RPBE predicts that a hexagonal ZnCaSi(0001) slab in P$\bar{6}$m2 has a ΔE_H (RPBE) of -0.38 eV.

RPBE predicts that a tetragonal Pd$_5$TiSi(112) slab in P4/mmm has a ΔE_H (RPBE) of -0.51 eV, a ΔE_OH* (RPBE) of -0.92 eV and a RPBE-calculated ΔE$_{ads}$(H) − ΔE$_{ads}$(OH) of 0.41 eV.

RPBE gives a tetragonal SnAuCu(001) slab in I4/mmm a ΔE_H (RPBE) of 0.50 eV, a ΔE_S (RPBE) of 0.28 eV and a ΔE_H* − ΔE_S* (RPBE) of 0.22 eV.

RPBE gives a tetragonal Ir$_5$CoMnV(112) slab in P4/mmm a ΔE_H (RPBE) of -0.46 eV, a ΔE_OH* (RPBE) of -0.30 eV and a RPBE-calculated ΔE$_{ads}$(H) − ΔE$_{ads}$(OH) of -0.16 eV.